Simulation summary

formula; space group; functional; remark; result
Mg4IrPtIn2; P-6m2; PET-OMat-S (machine-learned potential); -; "volume of the conventional unit cell 158.3 Å³; number of formula units Z 1"
ZrSe2I2; P-1; rev-vdW-DF2; -; "volume of the conventional unit cell 318.8 Å³; number of formula units Z 2"
Sc16RuMo7O48; Fmmm; r2SCAN; -; "volume of the conventional unit cell (Z = 4) 3361 Å³; volume per atom 11.67 Å³"
In2Se; C2/m; PET-OMat-S (machine-learned potential); -; "volume of the conventional unit cell (12 atoms) 349.1 Å³; volume per atom 29.09 Å³"
K2Na2VMo3O12; Cc; r2SCAN; -; volume of the conventional unit cell (Z = 4) 1191 Å³
Ge4Sn4S2Te5Se; P2/m; PBEsol; -; "volume of the conventional unit cell 412.7 Å³; number of formula units Z 1"
SrHfO3; Cmcm; HSE06; doubtful: two programs disagree under PBEsol; volume of the conventional unit cell (Z = 4) 418.2 Å³
CaLaPdAu; F-43m; r2SCAN; -; "volume of the conventional unit cell (16 atoms) 387.8 Å³; volume per atom 24.24 Å³"
Cr5B3; I4/mcm; r2SCAN+rVV10; -; volume of the conventional unit cell (32 atoms) 287.0 Å³
SrSiN2; I-42d; HSE06; -; volume of the conventional unit cell (Z = 4) 209.6 Å³
CeAg3Sb2; P-3m1; r2SCAN; -; "volume of the conventional unit cell 140.7 Å³; number of atoms in the cell 6; volume per atom 23.46 Å³"
InBr; Fm-3m; HSE06; -; "volume of the conventional unit cell (8 atoms) 300.6 Å³; volume per atom 37.57 Å³"
Fe4Mo3O15; P3; r2SCAN+U; -; "volume of the conventional unit cell 375.8 Å³; number of atoms in the cell 22"
Mg3ZnSnSiO8; R3m; r2SCAN; -; "volume of the conventional unit cell (hexagonal axes) 438.7 Å³; number of formula units Z 3"
InScO3; R-3c; SevenNet-0 (machine-learned potential); -; "volume of the conventional unit cell (hexagonal axes) 383.1 Å³; number of formula units Z 6"
MgRhCuGa; Pmmm; HISS; doubtful: it relaxed to a cell whose proportions differ from the given one's by over 8%; "volume of the conventional unit cell (4 atoms) 55.56 Å³; volume per atom 13.89 Å³"